monoclinic Ag2CdGeTe2Se2 (C2, monoclinic)
functional: r2SCAN+rVV10
ρ: 5.91 g/cm³
ΔE vs. competing phases: 33 meV per atom
E_coh: 3.00 eV atom⁻¹

cubic Ti3Ga2O (P4132, cubic)
functional: r2SCAN
ρ: 6.25 g/cm³
ΔE vs. competing phases: -28 meV per atom
E_coh: 5.08 eV atom⁻¹
DOS(EF): 0.22 per eV per atom

Ti4Al3Si (Pmma)
functional: r2SCAN
ρ: 4.01 g/cm³
ΔE vs. competing phases: 96 meV per atom
E_coh: 4.74 eV atom⁻¹
DOS(EF): 0.69 per eV per atom

trigonal AlSiO3 (P-31m, trigonal)
functional: r2SCAN
ρ: 3.19 g/cm³
ΔE vs. competing phases: 82 meV per atom
E_coh: 6.29 eV atom⁻¹

rhombohedral BiMg2Sc3S8 (R-3m, rhombohedral)
functional: r2SCAN
ρ: 3.39 g/cm³
ΔE vs. competing phases: 21 meV per atom
E_coh: 4.68 eV atom⁻¹

trigonal Sr3Cu2Zn2Bi4 (P-3m1, trigonal)
functional: r2SCAN+rVV10
ρ: 7.36 g/cm³

rhombohedral BaCeP2 (R-3m, rhombohedral)
functional: r2SCAN
ρ: 4.85 g/cm³
ΔE vs. competing phases: 39 meV per atom
E_coh: 4.66 eV atom⁻¹

rhombohedral NaSbSe2 (R-3m, rhombohedral)
functional: r2SCAN
ρ: 4.86 g/cm³
ΔE vs. competing phases: 33 meV per atom
E_coh: 2.89 eV atom⁻¹
measured: NaSbSe2 (β, NaCl type, high-temperature modification, Fm-3m): density = 4.68 g/cm³ (directly measured, not X-ray density)

trigonal ZnRe2O8 (P-3m1, trigonal)
functional: r2SCAN+rVV10
ρ: 5.54 g/cm³
measured: ZnRe2O8 (phase not stated): density = 5.46 g/cm³

MgHgS2 (R-3m)
functional: r2SCAN
remark: elastically unstable
ρ: 4.97 g/cm³

monoclinic MnTa2Se6 (C2/m, monoclinic)
functional: r2SCAN+rVV10
ρ: 7.44 g/cm³
ΔE vs. competing phases: 30 meV per atom
E_coh: 4.84 eV atom⁻¹
DOS(EF): 0.39 per eV per atom

glassy Zn0.55Sn0.3In0.15O1.38
functional: r2SCAN+rVV10
remark: a learned potential made the glass
mass density: 6.145 g/cm³
tensile modulus: 103.980 GPa
average cation coordination: 4.918
mean bond length: 2.048 Å
formation energy per atom (E_form): -1.665 eV atom⁻¹

orthorhombic NaGe2N3 (Cmc21, orthorhombic)
functional: r2SCAN
ρ: 4.76 g/cm³
ΔE vs. competing phases: -124 meV per atom
E_coh: 4.19 eV atom⁻¹

trigonal LiCuMn7Te12 (P-3m1, trigonal)
functional: r2SCAN
ρ: 5.79 g/cm³
ΔE vs. competing phases: 33 meV per atom
E_coh: 3.10 eV atom⁻¹
DOS(EF): 0.36 per eV per atom

monoclinic Au2IrWSe6 (P21/m, monoclinic)
functional: r2SCAN+rVV10
ρ: 9.30 g/cm³
ΔE vs. competing phases: 88 meV per atom
E_coh: 4.25 eV atom⁻¹
DOS(EF): 0.06 per eV per atom

tetragonal La2Sb (I4/mmm, tetragonal)
functional: r2SCAN+rVV10
ρ: 6.81 g/cm³
ΔE vs. competing phases: -36 meV per atom
E_coh: 4.84 eV atom⁻¹
DOS(EF): 0.90 per eV per atom
measured: density = 6.87 g/cm³ (298 K, X-ray density)